Computed values

Co2MoW in Cmmm, no. 65 by LDA => unit-cell volume (8 atoms) 98.61 Å³, volume per atom 12.33 Å³
1T-niobium ditelluride in P-3m1, no. 164 by LDA => unit cell volume 74.46 Å³, number of atoms in the cell 3, volume per atom 24.82 Å³
Hg2ZnTe3 in P3m1 by PBEsol => unit-cell volume 194.0 Å³, number of formula units Z 1
rock-salt potassium iodide by LDA => unit cell volume (8 atoms) 319.5 Å³
V2O5H2 in C2/m, no. 12 by r2SCAN+U+rVV10 => cell volume V 170.6 Å³, number of formula units Z 2
Bi5HfCa3 in P63/mcm, no. 193 by r2SCAN+rVV10 => cell volume V 519.1 Å³, number of atoms in the cell 18
NaFeO2 in Pna21 by r2SCAN => volume of the unit cell (Z = 4) 216.6 Å³, volume per atom 13.54 Å³
RuCaO4 in I41/a, no. 88 by PBEsol => cell volume (24 atoms) 304.2 Å³
ZrTiC2 in R-3m, no. 166 by MACE-MPA-0 (machine-learned potential) => volume of the unit cell (hexagonal axes) 282.9 Å³, number of formula units Z 6
ZrTiO4 (zirconium titanate) in I-4m2, no. 119 by PET-MAD-S 1.6+D3(BJ) (machine-learned potential) => unit-cell volume (12 atoms) 153.1 Å³, volume per atom 12.76 Å³
SnTeClI in Cm by PBE+D3(BJ) => cell volume V (Z = 8) 1119 Å³
Ni2Mg4CuO8 in P-1, no. 2 by r2SCAN => unit-cell volume (Z = 1) 144.6 Å³